DFT results

* Al2O3 covered by crystalline HfZrN2, with 4.5 O/nm² at the interface: r²SCAN with HSE06 band edges (remark: a learned potential made the glass; doubtful) p-type Schottky barrier 4.068 eV
* LaAgOSe (space group P4/nmm): DFT (r2SCAN) V/N 20.1 A^3/atom
* Ta6IrSn (space group Pm-3): DFT (r2SCAN) Im ε_inter at ħω = 3 eV 19, Im ε_inter at ħω = 5 eV 12
* SrAu2Si2 (space group I4/mmm): DFT (r2SCAN) DOS at the Fermi level 0.41 per eV per atom
* Sr2MgZn3Ga4 (space group P-4m2): DFT (r2SCAN) width of the photon-energy range with hyperbolic dispersion 0.00 eV, avg. Im ε_inter for λ from 800 to 2500 nm 23
* Sr2CrRuO6 (space group Cmc21): DFT (r2SCAN) net magnetization 0.00 μB per atom
* Sc2CoGaGe (space group C2/m), -4.5% [100] uniaxial strain: DFT (r2SCAN) V/N 16.7 A^3/atom
* AgAl (space group I41/amd): rVV10 density of states N(E) averaged over approximately E_F ± 0.2 eV 0.365 states/eV per atom